Computed values

EuRhSi [I4_1md] by DFT-r2SCAN -> bulk modulus K 94 GPa
LaPbSn2 [P4/mmm] by DFT-PBEsol -> bulk modulus K 60 GPa
w-BN, P = 8 GPa by PET-OMAD-S (machine-learned potential) -> bulk modulus K 404 GPa [lab value: BN (wurtzite, P63mc) at ambient pressure: bulk modulus 390 GPa (angle-dispersive XRD)]
C2CaO6Zn [R-3] by DFT-PBEsol -> bulk modulus K 103 GPa
Al2BiN4Sc [R-3m] by PET-OMAD-S (machine-learned potential) -> bulk modulus K 203 GPa
Li2PtAl [F-43m] by DFT-r2SCAN -> bulk modulus K 92 GPa
AgIr2Y3 [P-3m1] by PET-OMAD-S (machine-learned potential) -> bulk modulus K 112 GPa
In6Pd5 [P4/mmm] by DFT-PBE -> bulk modulus K 98 GPa
CuAu-ordered Ga2PAs [P-4m2], -3% biaxial strain in the (001) plane by DFT-PBEsol -> bulk modulus K 91 GPa
AgCuSn2 [P-3m1] by PET-OMat-S (machine-learned potential) -> bulk modulus K 59 GPa
ordered K0.5Na1.5O [Pn-3m] by PET-OMAD-S (machine-learned potential) -> bulk modulus K 43 GPa
Pd2TbZn [Fm-3m] by DFT-PBE -> bulk modulus K 101 GPa
rhombohedral Al4C3, P = 16 GPa by DFT-PBEsol -> bulk modulus K 225 GPa [lab value: Al4C3 (R-3m) at ambient pressure: bulk modulus 233 GPa]
InTi2 [P-3m1] by DFT-r2SCAN -> bulk modulus K 104 GPa
Ag2AuCd [P-3m1] by PET-MAD-S 1.6 (machine-learned potential) -> bulk modulus K 90 GPa
AlGaInP3 [Imm2] by DFT-PBEsol -> bulk modulus K 79 GPa
GaLi [Fd-3m] by DFT-PBEsol -> bulk modulus K 48 GPa
MnF4 [I41/a] by r2SCAN+U -> bulk modulus K 29 GPa
RbO3I [R3m] by PET-OMAD-S (machine-learned potential) -> bulk modulus K 25 GPa
C2NiZr2 [I4/mmm] by DFT-r2SCAN -> bulk modulus K 196 GPa
AgGeLi [P6_3/mmc] by DFT-PBEsol -> bulk modulus K 69 GPa
Mg4Na4PSb3 [Cm] by MACE-MPA-0 (machine-learned potential) -> bulk modulus K 26 GPa
CSi2Sn [Fmm2], uniaxially strained by +2% along [001] by DFT-PBEsol -> bulk modulus K 94 GPa
F6NbV [Fm-3m] by DFT-r2SCAN -> bulk modulus K 88 GPa